Pd3Ir (P6_3/mmc, no. 194) by WC → DOS near E_F (about ±0.2 eV) 1.846 states/eV per atom
NbSe (P6_3/mmc, no. 194), at the lattice parameters of NbS by DFT-PBEsol → DOS near E_F (about ±0.2 eV) 0.605 states/eV per atom, mean magnitude of the group velocity on the Fermi surface 5.585 10⁵ m/s, arithmetic mean of the Voigt and Reuss shear moduli 122.9 GPa, Hill-averaged Young's modulus 323.6 GPa, single-crystal elastic constant C11 350.1 GPa, single-crystal elastic constant C12 227.0 GPa
Sc2NiGa2 (Amm2, no. 38) by vdW-DF3-opt1 → DOS near E_F (about ±0.2 eV) 0.672 states/eV per atom
Co2NiAl2 (R3m, no. 160) by PBEsol+SOC → DOS near E_F (about ±0.2 eV) 0.996 states/eV per atom, maximum site-projected spin moment 1.050 μB, maximum absolute local orbital moment 0.055 μB
Sc4PAsBi2 (P2/m, no. 10), at 1 GPa by HSEsol+SOC → DOS near E_F (about ±0.2 eV) 0.191 states/eV per atom
TaNbW2 (P2/m, no. 10) by SG4 → DOS near E_F (about ±0.2 eV) 0.734 states/eV per atom, mean magnitude of the group velocity on the Fermi surface 5.548 10⁵ m/s
Ir3InAl2 (P4/mmm, no. 123), at the lattice parameters of Ni3InAl2 by DFT-HSE06 → DOS near E_F (about ±0.2 eV) 0.142 states/eV per atom
TaFe4Pd (F-43m, no. 216) by WC → DOS near E_F (about ±0.2 eV) 1.068 states/eV per atom, spin polarization near E_F -38.55 %, maximum site-projected spin moment 1.872 μB
Hf5NbRu6 (001) surface (Immm, no. 71), 6.8 Å thin film by DFT-PBEsol → DOS near E_F (about ±0.2 eV) 0.721 states/eV per atom
Ca2AgAuAs2, (11-20) surface slab, ~9 Å thick, outermost Ag replaced by Hg by DFT-PBEsol → DOS near E_F (about ±0.2 eV) 0.376 states/eV per atom
Ge4Si3C (P3m1, no. 156) by DFT (LDA) → DOS near E_F (about ±0.2 eV) 0.086 states/eV per atom
Ir3Co4 (R3m, no. 160), -1% [1-100] uniaxial strain by DFT-r2SCAN → DOS near E_F (about ±0.2 eV) 0.921 states/eV per atom, spin polarization near E_F -39.21 %, maximum site-projected spin moment 2.019 μB